First-principles data

| Formula | Symmetry | Method | Remark | Net moment [μB/formula unit] |
|---|---|---|---|---|
| monoclinic Li2NiFeO4 | P2/m, monoclinic | DFT-HSE06 | - | 0.00 |
| orthorhombic Y2ZrPd3Al3 | Amm2, orthorhombic | r2SCAN+rVV10 | - | 0.00 |
| tetragonal KZn4Sb3 | P4/mmm, tetragonal | r2SCAN+rVV10 | - | 0.00 |
| tetragonal ThFe2B2 | I4/mmm, tetragonal | DFT-r2SCAN | - | 0.00 |
| orthorhombic MnPb4 | Fmmm, orthorhombic | DFT-PBEsol | not the ground state | 0.00 |
| tetragonal CaAu2O4 | I4_1/a, tetragonal | r2SCAN+U | - | 0.00 |
| rhombohedral Mg12Co3Ru5 | R3, rhombohedral | DFT-r2SCAN | - | 6.94 |
| tetragonal MgMn3Cr8O16 | P-4m2, tetragonal | r2SCAN+U | the magnetic order is undecided | 3.00 |
| Mo(S2O5)(SO4) | Cc | r2SCAN+U | - | 0.00 |
| K2NiF4 | I4/mmm | r2SCAN+rVV10 | not the ground state | 2.00 |
| cubic CuBC4N4 (copper(I) tetracyanoborate) | P-43m, cubic | DFT-r2SCAN | - | 0.00 |
| rutile CrO2 | P42/mnm | rev-vdW-DF2 | - | 2.00 |
| tetragonal HfFe2Si2 | I4/mmm, tetragonal | DFT-r2SCAN | - | 0.00 |
| orthorhombic CrVSbTe3 | Pmn2_1, orthorhombic | r2SCAN+rVV10 | the magnetic order is undecided | 5.98 |
| orthorhombic Ba(BF4)F | Pmn2_1, orthorhombic | DFT-r2SCAN | - | 0.00 |
| monoclinic Mn5O8 | C2/m, monoclinic | TPSS | other calculations of this phase find no net moment | 1.00 |